Calculated properties

Compound & Symmetry & Method & Result \\
\hline
LiH2As3O9 & P21/c & r2SCAN meta-GGA & m*$_{h}$,∥c 7.1 m_e; b-axis hole effective mass 20 m_e \\
RbK3In2Br6 & C2/m, No. 12 & r2SCAN+rVV10 & hole effective mass at 25° from [10$\bar{1}$] 3.2 m_e; hole effective mass at 16° from [101] 7.4 m_e; b-axis hole effective mass 8.2 m_e \\
Li2CuH3 & C2/c & r2SCAN meta-GGA & hole band mass in a direction inclined at 28° to [100] 0.28 m_e; b-axis hole effective mass 2.2 m_e; hole effective mass at 4° from [101] 2.9 m_e \\
Li$_{3}$Sc$_{3}$TiS$_{8}$ & R$\bar{3}$m, No. 166 & r2SCAN meta-GGA & m$_{h}$ (∥ ab) 0.45 m_e; m*$_{h}$,∥c 3.7 m_e \\
TaCoCa2O6 & P21/m & r2SCAN+U & b-axis hole effective mass 0.72 m_e; hole effective mass m$_{h}$* at 11° from [001] 5.1 m_e; hole effective mass m$_{h}$* at 11° from the (100) normal 10 m_e \\
NiMnTeO$_{6}$ & P4$_{2}$nm, No. 102 & r2SCAN+U & m$_{h}$ (∥ ab) 1.9 m_e; m*$_{h}$,∥c 4.4 m_e \\
C$_{9}$H$_{6}$N$_{2}$O$_{3}$ & P2$_{1}$/c, No. 14 & r2SCAN+rVV10 & a-axis hole effective mass 3.8 m_e; b-axis hole effective mass 24 m_e \\
UBa2Li2S5 & C2/m & r2SCAN meta-GGA & b-axis hole effective mass 0.84 m_e; a-axis hole effective mass 9.0 m_e \\
KScSn2Br8 & P2/m & r2SCAN+rVV10 & hole effective mass at 12° from the normal to the ab plane 0.61 m_e; hole band mass in a direction inclined at 12° to [100] 2.0 m_e; b-axis hole effective mass 5.0 m_e \\
FrBi$_{2}$F$_{7}$ & Cmmm, No. 65 & r2SCAN meta-GGA & m*$_{h}$,∥c 0.36 m_e; b-axis hole effective mass 1.4 m_e; a-axis hole effective mass 4.8 m_e \\
Er$_{6}$NiI$_{10}$ & P$\bar{1}$, No. 2 & r2SCAN+rVV10 & hole effective mass at 10° from [1$\bar{1}$0] 0.84 m_e; hole effective mass at 25° from [110] 1.9 m_e; hole effective mass at 8° from the normal to the ab plane 7.3 m_e \\
Na$_{5}$Dy$_{4}$Si$_{4}$O$_{16}$F & I$\bar{4}$, No. 82 & r2SCAN meta-GGA & m$_{h}$ (∥ ab) 19 m_e; m*$_{h}$,∥c 4.6 m_e \\
Hf2ON2 & P1 & r2SCAN meta-GGA & hole effective mass at 4° from [101] 1.1 m_e; hole effective mass at 11° from [011] 2.8 m_e; hole effective mass at 11° from [110] 5.0 m_e \\
Ce$_{3}$CdAlS$_{7}$ & P6$_{3}$, No. 173 & r2SCAN meta-GGA & m*$_{h}$,∥c 35 m_e \\
KLa2AgS4 & Cmcm & r2SCAN+rVV10 & a-axis hole effective mass 0.45 m_e; m*$_{h}$,∥c 2.1 m_e; b-axis hole effective mass 18 m_e \\
SrSb$_{2}$Te$_{4}$ & Cmcm, No. 63 & r2SCAN+rVV10 & a-axis hole effective mass 0.24 m_e; b-axis hole effective mass 0.35 m_e; m*$_{h}$,∥c 0.39 m_e \\
Ba3ZnPu2O9 & P-3m1 & r2SCAN meta-GGA & m$_{h}$ (∥ ab) 7.9 m_e \\
C15H14F2N2Si & P-1 & r2SCAN+rVV10 & hole band mass in a direction inclined at 5° to [100] 9.3 m_e; hole effective mass at 8° from [01$\bar{1}$] 14 m_e; hole effective mass at 16° from [011] 44 m_e \\
C$_{17}$H$_{15}$ClO & P$\bar{1}$, No. 2 & r2SCAN+rVV10 & hole effective mass at 26° from the b axis 2.5 m_e; hole effective mass at 13° from [111] 4.4 m_e \\
Zn4KP3 & R-3m & r2SCAN meta-GGA & m$_{h}$ (∥ ab) 0.36 m_e; m*$_{h}$,∥c 3.0 m_e \\
C$_{18}$H$_{14}$FNO$_{3}$S & P$\bar{1}$, No. 2 & r2SCAN+rVV10 & hole effective mass m$_{h}$* at 14° from the (100) normal 12 m_e; hole effective mass at 23° from the normal to the ac plane 16 m_e; hole effective mass at 11° from [01$\bar{1}$] 42 m_e \\
C$_{14}$H$_{26}$Cu$_{2}$N$_{4}$O$_{10}$ & P$\bar{1}$, No. 2 & r2SCAN+rVV10 & [110] hole mass 1.3 m_e \\
Cs2SiTe2Se & C2/m & r2SCAN+rVV10 & b-axis hole effective mass 1.1 m_e; hole effective mass at 7° from the normal to the ab plane 1.9 m_e; hole band mass in a direction inclined at 7° to [100] 6.0 m_e \\
C$_{18}$H$_{26}$F$_{12}$HgN$_{2}$P$_{2}$S$_{2}$ & P$\bar{1}$, No. 2 & r2SCAN+rVV10 & hole effective mass at 6° from [110] 3.2 m_e; hole effective mass at 25° from [1$\bar{1}$0] 21 m_e \\